Ni₃Pd₅Cu₄ [P4/mmm, #123], double counting: fixed, bands: pbesol, kelvin: 600; PBEsol+DMFT at 600 K with a fixed double counting; smaller of the magnetic-ion shares of the valence and conduction band edge states in DMFT, taken as 0 when no gap exists or a wide band sets it: 0.00 %
MnZr₃Se₆ [R-3, #148]; r²SCAN; compression modulus: 52 GPa
amorphous Zn79Hf21 oxide; r²SCAN (remark: a learned potential made the glass); static dielectric constant: 14.838
C₄H₆N₂O [C2/c, #15]; r2SCAN+rVV10; mean Bader basin volume V_Bader of C: 9.2 Å^3; mean Bader basin volume V_Bader of H: 5.0 Å^3; mean Bader basin volume V_Bader of O: 15.7 Å^3; mean Bader basin volume V_Bader of N: 15.1 Å^3
Pnma NdRhO3(100) on Pnma GdScO3(100); r2SCAN+rVV10; W_sep: 3.55 J/m2; closest atomic contact across the interface: 2.07 Å; interface dipole potential: -0.0618 eV
CsMgScS₃ [Cmcm, #63]; G0W0@r2SCAN (with r2SCAN's spin-orbit coupling added); computed lowest direct G₀W₀ quasiparticle gap including SOC: 4.39 eV; computed offset of the smallest direct gap above the band gap in G0W0 with SOC: 0.27 eV
Ti2FeIr2CuAl2 [P-4m2]; r²SCAN; product of resistivity and electron mean free path along the least favourable axis: 17.0 ×10⁻¹⁶ Ω m²
RbScCr₂O₈ [Pnma, #62]; r2SCAN+SOC; spin splitting of the valence band: 0.00 meV; linear spin-splitting coefficient for holes: 0.00 eV Å; spin-splitting energy ΔE (CB): 0.00 meV; linear spin-splitting coefficient of the conduction band: 0.00 eV Å